Calculated properties

With r²SCAN, we obtain for Ba3Gd2IrO9 in P-3m1 a cell volume of 236.8 Å³, a number of atoms in the cell of 15 and a volume per atom of 15.79 Å³.
Calculations on orthorhombic KScHf2O6 in Imm2, no. 44 with PBEsol yield a cell volume of 252.0 Å³, a number of atoms in the cell of 20 and a volume per atom of 12.60 Å³.
With PBE, we obtain for trigonal TaNbAl10 in P312, no. 149 a cell volume of 196.4 Å³ and a number of formula units Z of 1.
Calculations on trigonal InAl2As3 in P3m1, no. 156 with PBEsol yield a cell volume of 147.6 Å³ and a number of formula units Z of 1.